DFT results

1. PtNi4 [I4/m]: PBEsol conventional cell volume (10 atoms) 114.0 Å³
2. SnGe2O5 [P-1]: r2SCAN+rVV10 cell volume 185.1 Å³, number of atoms in the cell 16, volume per atom 11.57 Å³
3. MgRh6GeAs3 [P-6m2]: r2SCAN+rVV10 unit cell volume 164.6 Å³, number of formula units Z 1, volume per atom 14.96 Å³
4. GaAl2Sb3 [Cm]: PBEsol conventional cell volume 698.0 Å³, number of formula units Z 4, volume per atom 29.08 Å³
5. Pd6Au4MgAl [Amm2]: r²SCAN volume of the conventional unit cell (Z = 2) 378.5 Å³
6. LaPd4Pt [Cmmm]: r²SCAN unit cell volume (Z = 2) 221.3 Å³
7. Ba3SrHf2S8 [C2]: r²SCAN cell volume 850.2 Å³, number of atoms in the cell 28
8. Sc3Ni4Pd8In [I4/mmm]: r²SCAN volume of the unit cell 471.7 Å³, number of formula units Z 2, volume per atom 14.74 Å³
9. CdZnS2 [P3m1]: Stillinger-Weber (force field) unit cell volume 88.64 Å³, number of formula units Z 1, volume per atom 22.16 Å³
10. Mg3Hf3Ir3InGa2 [Imm2]: r²SCAN unit cell volume 400.4 Å³, number of formula units Z 2
11. YRh2Si2 [I4/mmm]: r²SCAN unit cell volume 162.5 Å³, number of formula units Z 2
12. HfOsIrAl [F-43m]: WC conventional cell volume 245.5 Å³, number of formula units Z 4
13. YNaOS [R-3m]: PBEsol conventional cell volume (hexagonal axes, Z = 6) 424.6 Å³
14. In4Al2N5P [P3m1]: LDA cell volume V 178.3 Å³, number of atoms in the cell 12
15. B2Al3As5 [I-4m2]: r2SCAN+D3(BJ)+SOC unit-cell volume (Z = 2) 374.6 Å³
16. Na2Ag5Zn5 [Pmmm]: r²SCAN cell volume V (Z = 1) 220.1 Å³